the magnesium palladium silicide MgPd2Si2 (space group Fmmm, No. 69) was studied in r²SCAN, where its elastic constant (C11) equals 177 GPa, its elastic constant (C12) equals 97.3 GPa, its elastic constant (C13) equals 106 GPa, its elastic constant (C22) equals 127 GPa, its elastic constant (C23) equals 129 GPa and its elastic constant (C33) equals 201 GPa. Within MS-PBEl, In4P3Sb (space group Pmm2) is found to have a formation energy of -0.16 eV per atom. B3Ba3GaO9 (space group R-3, No. 148) was studied in r²SCAN, where its quadrupole coupling size (B) equals 2.67 MHz and its highest NQR line (B) equals 1.34 MHz. the strontium actinium protactinium oxide Sr2AcPaO6 (space group P2_1/c, No. 14) was studied in r²SCAN, where its mean Bader basin volume (Sr) equals 17.6 Å³, its mean Bader basin volume (Ac) equals 22.0 Å³, its mean Bader basin volume (Pa) equals 15.8 Å³ and its mean Bader basin volume (O) equals 16.4 Å³. Within r2SCAN+rVV10 with HSE06 band edges, the point defect Te_Al in AgAl3As2Te2 (space group P-4m2, No. 115) (Wyck. 2f, x/a = 0.5, y/b = 0.5, z/c = 0.28) is found to have a transition level above valence band (+1/0) of 0.38 eV, a transition level below conduction band (+1/0) of 1.15 eV, a transition level above valence band (0/-1) of 0.44 eV, a transition level below conduction band (0/-1) of 1.09 eV, a transition level above valence band (-1/-2) of 1.29 eV and a transition level below conduction band (-1/-2) of 0.24 eV. the iron cobalt boride FeCo3B4 (space group Pm, No. 6) was studied in r²SCAN, where its site moments (Fe) equals 1.67 μB. Within r²SCAN, stannite-type Cu2FeSe4Sn (T/K = 300) is found to have a cubic forces at classical thermal displacements percent of harmonic of 23, a four phonon percent of heat carrying phonons scattering of 16 and a tunnelling percent of conductivity of 2. Within r²SCAN, intermetallic SrMg8Zn4 (space group I4/mmm, No. 139) is found to have an electrons outside the atoms per formula unit of 0.76. intermetallic ErAu3 (space group Pmmn, No. 59) was studied in r²SCAN, where its elastic constant (C11) equals 180 GPa, its elastic constant (C12) equals 90.6 GPa, its elastic constant (C13) equals 92.7 GPa, its elastic constant (C22) equals 138 GPa, its elastic constant (C23) equals 108 GPa and its elastic constant (C33) equals 199 GPa. Within r2SCAN+U, Fe2MoO4 (space group C2/m) is found to have an electron mass (at 8° from [10−1]) of 5.6 m_e, an electron mass (along b) of 7.4 m_e and an electron mass (at 28° from [101]) of 12 m_e. the praseodymium aluminum nitride Pr3AlN (space group Pm-3m, No. 221) was studied in r2SCAN+rVV10, where its formation energy equals -0.87 eV per atom. the zirconium tantalum nitride Zr4TaN4 (space group I4/m, No. 87) was studied in r²SCAN, where its elastic constant (C11) equals 470 GPa, its elastic constant (C12) equals 179 GPa, its elastic constant (C13) equals 109 GPa, its elastic constant (C33) equals 465 GPa, its elastic constant (C44) equals 120 GPa and its elastic constant (C66) equals 150 GPa. intermetallic Mn5Co8Ga3 (space group R-3m, No. 166) was studied in r²SCAN, where its elastic constant (C11) equals 341 GPa, its elastic constant (C12) equals 100 GPa, its elastic constant (C13) equals 77.6 GPa, its elastic constant (C33) equals 375 GPa, its elastic constant (C44) equals 91.7 GPa and its elastic constant (C14) equals 44.5 GPa. Within r²SCAN, CIn2NY4 (space group P-3m1, No. 164) is found to have a colour CIELAB (L*) of 73, a colour CIELAB (a*) of 2, a colour CIELAB (b*) of 6 and a colour CIELAB (C*) of 7. the cadmium beryllium oxide CdBeO2 (space group Pna2_1, No. 33) (T/K = 300) was studied in r²SCAN, where its lattice thermal conductivity within one 100 nm grain (a) equals 4.1 W/(m K), its lattice thermal conductivity within one 100 nm grain (b) equals 5.2 W/(m K) and its lattice thermal conductivity within one 100 nm grain (c) equals 5.0 W/(m K). CrO6SrTe (space group P312, No. 149) was studied in r²SCAN, where its mean on site force constant (Sr) equals 94 N/m, its mean on site force constant (Cr) equals 443 N/m, its mean on site force constant (Te) equals 723 N/m and its mean on site force constant (O) equals 234 N/m. Within LDA, the rubidium sodium gold arsenide RbNaAuAs (space group Ama2, No. 40) is found to have a formation energy of -0.43 eV per atom. intermetallic MnGa (space group I4/mmm, No. 139) was studied in r²SCAN, where its width of hyperbolic range equals 0.00 eV and its mean interband ε2 from 800 to 2500 nm equals 27. intermetallic La7Co2Zn2 (space group Cmmm, No. 65) was studied in r²SCAN, where its reflectance (450 nm) equals 57 %, its reflectance (550 nm) equals 58 %, its reflectance (633 nm) equals 59 % and its reflectance (650 nm) equals 58 %. Within r2SCAN+rVV10, IrS4Sb (space group C2/m, No. 12) is found to have an energy above hull of 0.0 meV/atom, a cohesive energy of 4.22 eV/atom, a density of 5.87 g/cm³ and a formation energy with spin-orbit coupling of -0.431 eV/atom. intermetallic Cr2Rh3Pt4 (space group C2/m, No. 12) was studied in PBEsol (remark: not the ground state), where its longitudinal speed of sound in a polycrystal equals 5.237 km/s, its transverse speed of sound in a polycrystal equals 2.975 km/s and its elastic Debye temperature equals 410.4 K. intermetallic ErPdCu4 (space group F-43m, No. 216) was studied in r²SCAN, where its interband ε2 (0.5 eV) equals 87, its interband ε2 (0.75 eV) equals 51, its interband ε2 (1 eV) equals 48, its interband ε2 (1.25 eV) equals 19, its interband ε2 (1.5 eV) equals 14 and its interband ε2 (2 eV) equals 14. Within r²SCAN, intermetallic Y3Cu2Zn7 (space group R-3m, No. 166) is found to have a width of hyperbolic range of 0.00 eV and a mean interband ε2 from 800 to 2500 nm of 47. Within LAK, the calcium hafnium zirconium arsenide Ca2HfZrAs4 (space group P2/m, No. 10) is found to have a density of states within about 0.2 eV of the Fermi level of 0.098 states/eV per atom. Within r²SCAN, intermetallic WMnCo2 (space group Fm-3m, No. 225) is found to have a magnetisation of 1.54 T and a spin polarisation at Fermi level of 34 %. CsP2S2Se5Y (space group C2, No. 5) was studied in r2SCAN+rVV10 shifted to the HSE06 gap, where its computed onset above band gap equals 0.31 eV, its onset of direct absorption at 10 per μm equals 3.07 eV, its direct absorption at 589 nm equals 0.00 per μm and its efficiency of an ideal solar cell 0.5 μm thick by direct absorption equals 9.5 %. Within r2SCAN+rVV10, C7H11KO9S (space group P-1, No. 2) is found to have a volume of 9.6 Å³ per atom. Within r²SCAN, intermetallic Ag2ZnGa5 (space group C2/m, No. 12) is found to have a plasma frequency of 7.99 eV, a rms Fermi velocity of 11.7 ×10⁵ m/s, a resistivity times mean free path of 9.58 ×10⁻¹⁶ Ω m², a lowest plasma frequency of 7.44 eV, a highest plasma frequency of 8.61 eV and a resistivity times mean free path along best axis of 8.39 ×10⁻¹⁶ Ω m². intermetallic V3Pd5 (space group Cmmm, No. 65) was studied in r²SCAN, where its net magnetic moment equals 0.00 μB per atom. the indium gallium selenide In10Ga4Se21 (space group P31c, No. 159) was studied in r2SCAN+rVV10, where its volume equals 27.1 Å³ per atom. Within MACE-MPA-0 (machine-learned potential), the lead copper oxide Pb2CuO4 (space group I4/mmm, No. 139) is found to have a lowest optical phonon at the zone centre (negative if imaginary) of -72.96 cm⁻¹. the sodium cerium titanium selenide Na3CeTi2Se6 (space group C2/m, No. 12) was studied in r²SCAN, where its net magnetic moment equals 0.25 μB per atom.